crystal & space group & system & functional & remark & result \\
\hline
Fe2Pd3CuAl6 & P-3m1 & (01-14) surface & DFT-r2SCAN & - & surface energy per unit area 1.52 J m-2 \\
ZnInGaTe2Se2 & P1 & - & r²SCAN+rVV10 and r²SCAN & - & α$_{e}$ 0.349; electron polaron binding energy 8.4 meV; polaron effective mass m*$_{p}$ (electron) 0.16 m_e; mean LO phonon frequency ω$_{LO}$ 24 meV \\
Fe$_{13}$Co$_{2}$ & C2/m & - & r²SCAN with spin–orbit coupling & - & orbital magnetic moment of cobalt with spins along the b axis 0.065 μ_B \\
PdAg$_{2}$F & P$\bar{6}$m2 & - & DFT-r2SCAN & - & interband part of Im ε(ω) at a photon energy of 0.5 eV 8.8; interband part of Im ε(ω) at a photon energy of 0.75 eV 9.2; interband part of Im ε(ω) at a photon energy of 1 eV 7.8; interband part of Im ε(ω) at a photon energy of 1.25 eV 8.0; interband part of Im ε(ω) at a photon energy of 1.5 eV 8.2; interband part of Im ε(ω) at a photon energy of 2 eV 8.4 \\
GeSi$_{2}$O$_{6}$ & C2 & - & r²SCAN+rVV10 & - & ρ 3.31 g/cm^3; energy relative to the most stable decomposition products 49 meV atom⁻¹; atomization energy per atom 6.01 eV/atom \\
K3Tl2NpS6 & C2/m & - & r²SCAN+rVV10 & - & V/N 26.1 Å³/atom \\
BaCaPdAg & R3m & - & DFT-r2SCAN & - & Ba 5d partial density of states at the Fermi level per eV per Ba atom 0.68; Ca 3d partial density of states at the Fermi level per eV per Ca atom 0.33; Pd 4d partial density of states at the Fermi level per eV per Pd atom 0.072; Ag 4d partial density of states at the Fermi level per eV per Ag atom 0.017 \\
Pd3S2 & R32 & - & DFT-r2SCAN & without LO-TO splitting & highest-frequency Γ mode without LO–TO splitting 282 cm⁻¹ \\
Cu2CdSiTe2S2 & Fmm2 & - & DFT-r2SCAN & signs depend on the cell's orientation & piezoelectric coefficient e15 -0.18 C/m2; piezoelectric coefficient e24 0.21 C/m2; piezoelectric coefficient e31 -0.01 C/m2; piezoelectric coefficient e32 0.09 C/m2; piezoelectric coefficient e33 0.21 C/m2 \\
O3-cobalt dioxide & - & - & HSE06+D3(BJ) & - & largest single-site spin moment (m$_{max}$) 1.146 μ_B \\
alpha-AgGaO2 & R-3m & N on O's site & DFT-HSE06 & - & ZPL (e⁻ capture at q = 0) 1.39 eV; relaxation energy for electron capture in charge state 0 0.29 eV; average phonon energy for electron capture in charge state 0 58 meV; lower bound on the electron–phonon coupling strength (Huang–Rhys S) for electron capture at defect charge 0 4.9; classical electron capture barrier for charge state 0 1.06 eV; PL peak position for radiative electron capture by the 0 charge state 1.10 eV \\
Hf2NbRu5B2 & P4/mbm & - & DFT-r2SCAN & - & per-atom electron population of the occupied Hf(5d) states 2.8; centre of gravity of the occupied Hf 5d states with respect to the Fermi energy -2.64 eV; per-atom electron population of the occupied Nb(4d) states 4.0; centre of gravity of the occupied Nb 4d states with respect to the Fermi energy -2.91 eV; per-atom electron population of the occupied Ru(4d) states 7.2; centre of gravity of the occupied Ru 4d states with respect to the Fermi energy -2.71 eV \\
CuRhSe$_{2}$ & P2$_{1}$/m & - & DFT-r2SCAN & - & density-of-states mass of conduction electrons 0.75 m_e; conduction band effective density of states N$_{c}$ at 300 K 1.6e+19 cm^-3; energy of the next conduction band above the lowest one 0.75 eV; m$_{h}$ 1.7 m_e; density-of-states mass m$_{d}$* for holes 4.3 m_e; valence band effective density of states N$_{v}$ at 300 K 2.3e+20 cm^-3 \\
Sn5W8O22 & P63/m & - & DFT-r2SCAN & - & ρ 8.31 g/cm^3; energy relative to the most stable decomposition products 6 meV atom⁻¹; atomization energy per atom 6.04 eV/atom \\
crystalline Cr3Au on amorphous ZrO2 & - & - & r²SCAN with HSE06 band edges & a learned potential made the glass; doubtful & Schottky barrier Φ$_{p}$ 3.763 eV \\
SrMg$_{2}$N$_{2}$(0001)/Zn$_{2}$SnO$_{4}$(101) [spinel (111)] & - & - & r²SCAN+rVV10 with HSE06 band edges & - & VBM of the film relative to the substrate 2.61 eV; CBM of the film relative to the substrate 2.74 eV \\
TiCoRuAl & F$\bar{4}$3m & absolute temperature 300 K & DFT-r2SCAN & - & upper cut-off frequency enclosing 50% of the integrated spectral thermal conductivity κ(ω) for 100 nm grains 160 cm⁻¹; upper cut-off frequency enclosing 90% of the integrated spectral thermal conductivity κ(ω) for 100 nm grains 279 cm⁻¹ \\
NiRh$_{2}$F$_{12}$ & P$\bar{1}$ & - & r²SCAN+U+rVV10 shifted to the HSE06 gap & - & calculated absorption onset relative to the band gap 0.00 eV; E$_{onset}$ (direct absorption, α = 10/μm) 2.01 eV; direct optical absorption coefficient α at λ = 589 nm 53 per μm; ideal solar cell efficiency for a 0.5 μm thick absorber with direct absorption only 15.6 % \\
CaAg2IrF8 & P2/m & (10-1) surface, ending in 2 F over F & DFT-r2SCAN & - & isotropic surface stress f (tensile positive) 0.6 N/m \\
NiCrSe$_{4}$ & C2/m & - & r²SCAN+rVV10 & - & exfoliation energy 25.0 meV/Å^2; E$_{exf}$ 91 meV atom⁻¹; exfoliation energy E$_{exf}$ with the layer frozen at its bulk geometry 33.2 meV/Å^2; E$_{exf}$ (lower-energy stacking) 26.7 meV/Å^2; density of states D(E$_{F}$) of the free-standing layer 0.28 per eV per atom \\
CH$_{6}$N$_{8}$O$_{5}$ & P2$_{1}$/m & - & r²SCAN+rVV10 & - & m*$_{h}$,b 11 m_e; hole effective mass along a direction 14° from [101] 45 m_e \\
PbTiAs2O8 & C2/m & +1.5% biaxial strain in the (010) plane & DFT-HSE06 & - & conduction-band effective mass 1.25 m_e \\
Sr$_{2}$Au$_{4}$ZnIn$_{3}$ & P$\bar{4}$m2 & - & DFT-r2SCAN & - & average Bader charge of Sr 1.46 e; average Bader charge of Au -1.08 e; average Bader charge of Zn 0.26 e; average Bader charge of In 0.38 e \\
AsS$_{3}$F & Pc & - & SOGGA11 & doubtful & conduction-band effective mass 1.29 m_e \\